First-principles data

Calculations on Hf2ZrSiS8 (P-42m, tetragonal) with PBEsol yield a unit cell volume (Z = 1) of 226.4 Å³. Calculations on the thallium uranium plutonium telluride Tl3UPu3Te8 (R-3m, rhombohedral) with r²SCAN+rVV10 yield a cell volume V (hexagonal axes, Z = 3) of 1679 Å³. Calculations on Zn2SnTe4 (P-42m) with r²SCAN+D3(BJ)-ATM yield a unit cell volume of 221.4 Å³ and a number of formula units Z of 1. Calculations on NaLaTi2O6 (C2/m) with SevenNet-0 (machine-learned potential) yield a unit cell volume (20 atoms) of 325.7 Å³ and a volume per atom of 16.29 Å³. Calculations on Li2Cu2IrO6 (C2/m) with r2SCAN yield a volume of the conventional unit cell (22 atoms) of 226.2 Å³. Calculations on HfZr2S6 (Immm) with PBE yield a unit-cell volume (Z = 2) of 365.8 Å³. Calculations on the chromium iridium tantalum oxide Cr7IrTa8O32 (P1, triclinic) with r²SCAN+U yield a unit cell volume of 525.1 Å³ and a number of atoms in the cell of 48. With r²SCAN+rVV10, we obtain for KBa7Bi2SbTe3 (P1, triclinic) a unit-cell volume (Z = 1) of 575.1 Å³ and a volume per atom of 41.08 Å³. With r²SCAN+U, we obtain for Mn4O5(OH)3 (Cm, monoclinic) a volume of the conventional unit cell of 259.8 Å³, a number of formula units Z of 2 and a volume per atom of 8.660 Å³. Calculations on the Zr-Pd-Pt-In compound Zr4Pd3PtIn8 (I4/mmm, tetragonal) with r2SCAN yield a volume of the conventional unit cell of 630.4 Å³ and a number of atoms in the cell of 32. Calculations on Si6B2As4O21 (P3, trigonal) with r²SCAN+rVV10 yield a unit cell volume (33 atoms) of 455.1 Å³. Calculations on ZrInAl2 (I-4m2) with HSE06 yield a unit-cell volume of 151.8 Å³ and a number of formula units Z of 2. Calculations on the nickel indium tin antimonide Ni4InSn2Sb (Pmm2, orthorhombic) with r2SCAN yield a unit cell volume of 129.9 Å³ and a number of formula units Z of 1. With r2SCAN, we obtain for the indium tantalum oxide In3TaO7 (C2221, orthorhombic) a unit cell volume of 549.1 Å³ and a number of atoms in the cell of 44. With r²SCAN+D3(BJ), we obtain for SnPt3S4Se2Te2 (P1, triclinic) a cell volume (12 atoms) of 267.1 Å³. Calculations on Ga6N5P (Cm, monoclinic) with GFN1-xTB (tight binding) yield a conventional cell volume (24 atoms) of 349.6 Å³. Calculations on HfTaSiO6 (Imm2, orthorhombic) with SevenNet-0 (machine-learned potential) yield a volume of the unit cell (18 atoms) of 178.0 Å³ and a volume per atom of 9.891 Å³. With LDA, we obtain for PbCdSSe (P-6m2, hexagonal) a cell volume of 246.8 Å³ and a number of formula units Z of 2. Calculations on Fe2CoPdNi4 (Pmmm) with PBEsol yield a volume of the unit cell (8 atoms) of 89.53 Å³ and a volume per atom of 11.19 Å³. Calculations on TaMoS2Se2 (P3m1, trigonal) with optB88-vdW yield a volume of the conventional unit cell (Z = 1) of 124.4 Å³. With r²SCAN+rVV10, we obtain for the Na-La-Hg compound Na2La2Hg3 (I4/mmm, tetragonal) a volume of the conventional unit cell (Z = 2) of 385.6 Å³. With PBE, we obtain for Pr2Fe6Sn3 (Amm2) a unit cell volume of 431.4 Å³ and a number of atoms in the cell of 22. With HSE12s, we obtain for the Cu-Zn compound Cu3Zn (P-6m2, hexagonal) a unit cell volume (4 atoms) of 50.91 Å³ and a volume per atom of 12.73 Å³. Calculations on 10H-SiC (P3m1, trigonal) with PBE yield a unit cell volume (20 atoms) of 209.3 Å³. Calculations on the scandium lead carbide Sc3PbC (Pm-3m, cubic) with WC yield a volume of the conventional unit cell (5 atoms) of 91.78 Å³. With GFN1-xTB (tight binding), we obtain for ordered GaP0.5As0.5 (Pm, monoclinic) a cell volume V (12 atoms) of 278.2 Å³. With vdW-DF-C09, we obtain for the Ir-Ru compound Ir3Ru (Imm2, orthorhombic) a unit cell volume of 111.9 Å³, a number of formula units Z of 2 and a volume per atom of 13.98 Å³. Calculations on LaZnAl2Ge (I4mm) with PBEsol yield a unit-cell volume (10 atoms) of 194.9 Å³. With PBEsol, we obtain for the Rh-Ir compound Rh3Ir (I4/mmm, tetragonal) a volume of the unit cell of 109.0 Å³ and a number of atoms in the cell of 8. With MACE-MPA-0 (machine-learned potential), we obtain for the chromium nitride CrN (P63mc, hexagonal) a cell volume of 131.5 Å³, a number of atoms in the cell of 16 and a volume per atom of 8.220 Å³. With PET-OMAD-S (machine-learned potential), we obtain for wurtzite LiBr (P63mc) a cell volume (Z = 2) of 97.95 Å³. With r2SCAN, we obtain for the Ni-Pt-Pd-Bi compound NiPtPd8Bi2 (C2/m, monoclinic) a unit cell volume of 385.9 Å³ and a number of atoms in the cell of 24.